First-principles data

Within r2SCAN+rVV10, Fm-3m Au(111) on P63mc CdBr2(0001) [4H polytype] (remark: this method failed a lab check: work of separation) is found to have an ideal work of separation of 0.373 J/m^2. Within r²SCAN, Ba5Mg4Zn4 in I4/m is found to have a mean atomic volume of 32.5 A^3/atom. PtZr6Br15 in Im-3m was studied in r2SCAN+rVV10, where its volume-normalized absorption cross section of a small nanosphere in water (400–700 nm) equals 9.2 μm²/μm³ and its volume-normalized absorption cross section of a small nanosphere in water (700–1350 nm) equals 1.7 μm²/μm³. Mg on Ga's site in AuGaS2 in Cc (in the growth that favours it most) was studied in r2SCAN with HSE06 band edges, where its defect formation energy at mid-gap equals 0.06 eV. Within r2SCAN+SOC, CrFe4Pd15 in P4/mmm is found to have a MAE density of -0.38 MJ/m³, an anisotropy energy E_ani of -0.14 meV per magnetic atom and a net spin magnetization of 0.58 T. Within r2SCAN+U+rVV10, KCaTiCl6 in C2/c is found to have a m_e* (DOS) of 9.6 mₑ, an effective DOS N_c (T = 300 K) of 7.4e+20 cm⁻³, a spacing of the two lowest conduction bands in the spin channel of the CBM of 0.00 eV, an energy distance to the bottom of the conduction band of opposite spin of 0.64 eV, a m_h of 17 mₑ and a valence-band density-of-states effective mass of 6.5 mₑ. Cs4CrS4 in P42/nmc was studied in r2SCAN+rVV10, where its magnitude of C_Q(Cr) equals 4.34 MHz, its frequency of the uppermost Cr NQR line equals 2.17 MHz, its electric field gradient (EFG) V_zz at sulfur nuclei equals 5.05 ×10²¹ V/m², its EFG asymmetry (S) equals 0.23, its magnitude of C_Q(S) equals 8.47 MHz and its frequency of the uppermost S NQR line equals 4.27 MHz. A vanadium-for-Zr substitution in Zr2N2O in Immm (ε_biaxial = +3%, strain plane (100) in the ordered-cell basis, V doping level 25%) was studied in PBEsol+DMFT, where its long-time d-shell moment in the paramagnet (maximum over sites) equals 0.975 Bohr magnetons and its maximum instantaneous local moment of a d shell equals 1.646 Bohr magnetons. BeMnO2 in Pna21 (transition: Néel) was studied in r2SCAN+U fit to orders, Monte Carlo, where its T_N from exchange constants fitted to spin-configuration energies equals 342 K. Within r²SCAN, Ga5N3As2 in R3m is found to have a mean atomic volume of 15.5 A^3/atom. Within r2SCAN with HSE06 band edges, the point defect Mg_Al in YAlTeO6 in P-31c (remark: further charges may be stable) is found to have a number of unpaired electrons per defect of charge 0 of 1 and a number of unpaired electrons per defect of charge -1 of 0.00. Within r2SCAN+rVV10, HgGa2Te2S2 in C2 is found to have an electric field gradient (EFG) V_zz at tellurium nuclei of -23.8 ×10²¹ V/m², an EFG asymmetry (Te) of 0.32, an electric field gradient (EFG) V_zz at sulfur nuclei of -9.81 ×10²¹ V/m², an EFG asymmetry (S) of 0.45, a magnitude of C_Q(S) of 16.5 MHz and a frequency of the uppermost S NQR line of 8.50 MHz.